{"compound": "rhombohedral GeTe(11-20) deposited on As2Te3(201)", "method": "r2SCAN+rVV10 with HSE06 band edges", "valence band step from As2Te3 to GeTe [eV]": 0.51, "conduction band step from As2Te3 to GeTe [eV]": 0.55}